Simulation summary

MgTiNi₂Sn₂ [R3m, rhombohedral] by r2SCAN -> Ti 3d projected DOS at the Fermi level (states/eV per Ti atom) 1.22, Ni 3d projected DOS at the Fermi level (states/eV per Ni atom) 0.49, Sn 5s projected DOS at the Fermi level (states/eV per Sn atom) 0.029, Sn 5p projected DOS at the Fermi level (states/eV per Sn atom) 0.70
14H-SiC [P3m1, trigonal] by r2SCAN -> n(Si 3p) per atom summed over filled states 2.0, n(C 2p) per atom summed over filled states 3.8, DOS-weighted average of E − E_VBM over occupied C 2p states -3.66 eV
Rb₃K₄LiI₈ [R3̄m, rhombohedral] by r2SCAN+rVV10 -> average Rb Bader charge 0.81 e, average K Bader charge 0.83 e, average Li Bader charge 0.94 e, average I Bader charge -0.84 e
YSi₃ [I4/mmm, tetragonal] by r2SCAN -> elastic stiffness constant C11 150 GPa, elastic stiffness constant C12 63.7 GPa, elastic stiffness constant C13 56.6 GPa, elastic stiffness constant C33 182 GPa, elastic stiffness constant C44 54.0 GPa, elastic stiffness constant C66 50.8 GPa
Fe₂TcBr₈ [C2/m, monoclinic] by r2SCAN+U+rVV10 -> electron DOS effective mass 7.6 m_0, effective DOS Nc (T = 300 K) 5.3e+20 cm^-3, energy separation to the next conduction band of the same spin 0.01 eV, hole effective mass mp* 9.2 m_0, hole DOS mass mdh 9.5 m_0, Nv at 300 K 7.4e+20 cm^-3
Ta8W [I4/mmm] by r2SCAN -> slope of ω(P) for the highest-energy phonon 1.3 cm-1/GPa, mode Grüneisen parameter γ(ω_max) 1.70, minimum mode Grüneisen parameter for frequencies at or above 50 cm-1 0.9, bulk modulus B 210 GPa
Mg₂SnSiN₄ [I4̄2m, tetragonal] by r2SCAN -> a-axis thermal pressure coefficient at 300 K 1.9 MPa/K, b-axis thermal pressure coefficient at 300 K 1.9 MPa/K, thermal pressure slope ∂Pth/∂T along c at 300 K 2.0 MPa/K
thortveitite-type In2Ge2O7 [C2/m] by r2SCAN+D3(BJ) -> lowest optical-branch frequency at the BZ center (negative for an imaginary mode) -31.54 cm⁻¹, average electronic part of the relative permittivity 3.573, isotropically averaged refractive index n(λ → ∞) 1.890
amorphous In74W15Sn11 oxide by r2SCAN+rVV10 (remark: a learned potential made the glass) -> mass density (ρ) 6.867 g/cm3, Young modulus 97.540 GPa, average cation coordination number 5.621, mean bond length 2.101 Å, ΔEf -1.880 eV/atom
cubic Hf3N4 [I-43d] by HSE06, corrected for spin-orbit coupling -> theoretical E_gap 1.8 eV; vs expt.: band gap 1.8 eV (cubic (c-Hf3N4))
MgBi₄O₈ [P1̄, triclinic], ε_biax = +1% in the (001) plane by HISS -> average volume per atom 15 Å^3/atom
GaAlP₂ [P3m1, trigonal] by PET-OMAD-S (machine-learned potential) -> average lattice thermal conductivity at 300 K 43.52 W/m·K, lattice thermal conductivity perpendicular to the c axis at 300 K 46.71 W/m·K, lattice thermal conductivity κL along c at 300 K 37.13 W/m·K, lattice thermal conductivity (κxx + κyy + κzz)/3 at 300 K with one isotope per element 44.49 W/m·K
(0001)-oriented Pt₃Ag₂ surface [P3̄m1, trigonal], 11.8-Å-thick slab by PET-MAD-S 1.6 (machine-learned potential) -> γ_surf 1.3 J m⁻²
FrLaMnSe₃ [Cmcm, orthorhombic] by r2SCAN+rVV10 -> energy above hull (E_hull) 18 meV atom⁻¹, calculated density 5.38 g/cm3, heat of formation with spin-orbit effects included -1.693 eV/atom
Sr₂Cu₃O₄Cl₂ [I4/mmm, tetragonal], T = 600 K by r2SCAN -> 50% thermal conductivity accumulation frequency 63 cm⁻¹, 90% thermal conductivity accumulation frequency 297 cm⁻¹
YZr₂ [Cmcm, orthorhombic] by r2SCAN -> bulk elastic modulus 69 GPa
BaAgGe [Pmma, orthorhombic] by r2SCAN -> electric field gradient (EFG) Vzz at barium nuclei -4.14 ×10²¹ V/m², ηQ(Ba) 0.66, magnitude of CQ(Ba) 23.6 MHz, highest zero-field quadrupole resonance frequency of the Ba nuclei 12.6 MHz, electric field gradient (EFG) Vzz at silver nuclei 13.8 ×10²¹ V/m², ηQ(Ag) 0.82
CsKIn₂Pb₂ [P4mm, tetragonal] by SOGGA -> ΔEf -0.2 eV/atom
La₃Cu₂Ag₂ [C2/m, monoclinic] by r2SCAN -> Re εr at 633 nm wavelength -9.2, ε2 at 633 nm 10
Hf₃NbSn₂C₂ [P3m1, trigonal] by r2SCAN -> Hf 5d projected DOS at the Fermi level (states/eV per Hf atom) 0.48, Nb 4d projected DOS at the Fermi level (states/eV per Nb atom) 1.32, Sn 5s projected DOS at the Fermi level (states/eV per Sn atom) 0.033, Sn 5p projected DOS at the Fermi level (states/eV per Sn atom) 0.25, C 2p projected DOS at the Fermi level (states/eV per C atom) 0.070
Ba₂RuH₆ [Fm3̄m, cubic] by GW (G0W0 from PBE) -> theoretical E_gap 3.0 eV
In₅GaF₈ [I4̄, tetragonal] by r2SCAN -> largest electronic linear electro-optic coefficient r^el 0.83 pm/V
Cs₂CoBr₄ [P2₁/m, monoclinic] by r2SCAN+U+rVV10 -> electron effective mass at 13° from the c axis 36 m_0
Zr₅In [Cmmm, orthorhombic] by r2SCAN -> ΔEf -0.2 eV/atom
La₅Ru₂Pt [I4/mcm, tetragonal] by r2SCAN -> CIELAB lightness L* 81, a* coordinate in CIELAB color space -1, colour coordinate b* 3, CIELAB chroma C* 3
InGaAsP [R3m] by r2SCAN+rVV10 -> mean Bader basin volume V_Bader of In 21.4 Å3, mean Bader basin volume V_Bader of Ga 16.5 Å3, mean Bader basin volume V_Bader of As 29.2 Å3, mean Bader basin volume V_Bader of P 28.8 Å3
Ba₅Ti₂N₆ [P1̄, triclinic], holes by HSE06 + SOC -> maximum PF/τ at 300 K 11 ×10¹⁰ W/(m K² s)
KLa₂OsO₆ [P2₁/c, monoclinic] by r2SCAN -> electron effective mass me* along the c direction 2.7 m_0, electron effective mass along b 4.3 m_0
SrCaLa [P4/nmm] by r2SCAN -> ΔEf 0.0 eV/atom
Zr₂TiS₆ [C2/m, monoclinic] by r2SCAN+rVV10 -> average on-site harmonic force constant for zirconium 178 N/m, average on-site harmonic force constant for titanium 128 N/m, average on-site harmonic force constant for sulfur 129 N/m
Sc₅Ru₆Si [Immm, orthorhombic] by r2SCAN -> bulk elastic modulus 167 GPa
Ba₃Sc₂WO₉ [P3̄m1, trigonal], holes by r2SCAN + SOC -> Seebeck coefficient (1e+18 cm⁻³ doping, 300 K) 696 μV/K, Seebeck coefficient (1e+19 cm⁻³ doping, 300 K) 500 μV/K, Seebeck coefficient (1e+20 cm⁻³ doping, 300 K) 314 μV/K, Seebeck coefficient (1e+21 cm⁻³ doping, 300 K) 159 μV/K